DFT results

crystal, space group, method, result
GeSn4C5, R3m, LDA, conventional cell volume (hexagonal axes) 475.5 Å³; number of formula units Z 3; volume per atom 15.85 Å³
orthorhombic SnSr2S4, #62, HSE, conventional cell volume 859.0 Å³; number of formula units Z 4
orthorhombic FeMn3Ge2, #72, r²SCAN, conventional cell volume (Z = 4) 350.2 Å³
hexagonal SbVC2, #186, PET-MAD-S 1.6 (machine-learned potential), conventional cell volume (8 atoms) 111.2 Å³
orthorhombic SnSi2CGe2, #44, GGA-PBEsol, conventional cell volume (Z = 2) 228.2 Å³
trigonal TiHf2C3, #164, PET-MAD-S 1.6 (machine-learned potential), conventional cell volume (Z = 1) 70.53 Å³
InGaAs2, P3m1, PBEsol+SOC, conventional cell volume 101.5 Å³; number of formula units Z 1; volume per atom 25.38 Å³
monoclinic Ga9Rh3Ca2, #15, r²SCAN, conventional cell volume 938.0 Å³; number of atoms in the cell 56
tetragonal MgBeSe2, #115, GGA-PBEsol, conventional cell volume 84.72 Å³; number of atoms in the cell 4
tetragonal lead diselenide, #140, LDA, conventional cell volume (Z = 4) 306.2 Å³
tetragonal PdNiSrAs2, #129, r²SCAN, conventional cell volume 187.8 Å³; number of formula units Z 2
B19 CdMg, -, r²SCAN+rVV10, conventional cell volume 82.00 Å³; number of formula units Z 2
monoclinic TiZrTe4, #12, r²SCAN+D3(BJ), conventional cell volume 347.6 Å³; number of formula units Z 2
monoclinic Rh3Te4, #12, r²SCAN+rVV10, conventional cell volume (14 atoms) 306.0 Å³; volume per atom 21.86 Å³
PdZn5, P-62m, r²SCAN, conventional cell volume 83.51 Å³; number of formula units Z 1
orthorhombic CeCs2O3, #36, r²SCAN, conventional cell volume (Z = 4) 577.4 Å³